DFT results

PBEsol run on NaClF2 in R-3m, (10-10) surface, 6.5 Å film finished: surface ionization energy = 6.65 eV
r2SCAN run on NaRuO₃ (120) surface in Pnma finished: surface ionization energy = 5.37 eV
HSE06 run on FePtSbO₆ (0001) surface in P-31c, a half-occupied layer of Fe termination above 3 O, from the bulk band edges finished: surface ionization energy = 9.21 eV
TASK run on ZnSbI in Cmcm, sheet, 2 layers finished: surface ionization energy = 4.94 eV
optB88-vdW run on SrZrO₃ (110) surface in C2/c, 11.1 Å thick finished: surface ionization energy = 4.54 eV
r2SCAN run on ZnBe3Te4 in R3m, (11-20) surface finished: surface ionization energy = 5.49 eV
HSE06 run on Ti₂VO₅ (100) surface in C2/c, VO termination above O, from the bulk band edges finished: surface ionization energy = 4.25 eV
HSE06 run on Ba₃Y₂Cu₂PtO₁₀ (001) surface in C2/m, a half-occupied layer of O termination above O, from the bulk band edges finished: surface ionization energy = 6.13 eV